HSE run on orthorhombic MnFe4Pt3Co4 [#47] (remark: doubtful: it relaxed to a cell whose proportions differ from the given one's by over 8%; another spin order may be lower) finished: total spin moment = 25.48 μB per formula unit
GGA-PBE run on FeRe2CSn [P4/mmm] (remark: not the ground state; doubtful) finished: net moment = 1.35 μB/formula unit
r²SCAN run on monoclinic NaVO2 [#12] finished: total spin moment = 0.00 μB/formula unit
r²SCAN run on SrY3Ru [Pmma] finished: magnetic moment = 0.81 μB per formula unit
r²SCAN run on NiRhPdSn [I-4m2] finished: magnetic moment = 0.00 μB/formula unit
r²SCAN run on orthorhombic Ba6Bi6O17 [#71] finished: magnetic moment per formula unit = 0.00 μB
GGA-PBE run on orthorhombic Ba4La2Bi3 [#69] finished: magnetic moment = 0.00 μB per formula unit
r²SCAN run on Fe6NiPt [Fm-3m] finished: magnetic moment = 18.5 μB per formula unit
PBE+U run on rhombohedral Be2CoO3F [#167] (remark: another spin order may be lower) finished: magnetic moment per formula unit = 4.00 μB
r²SCAN run on tetragonal Pd14GaAl [#123] finished: total spin moment = 0.00 μB/formula unit
r²SCAN run on orthorhombic Zr3CuO [#63] finished: total magnetic moment per formula unit = 0.00 μB
r²SCAN run on monoclinic Ba7Mn16P16 [#12] finished: magnetic moment per formula unit = 0.00 μB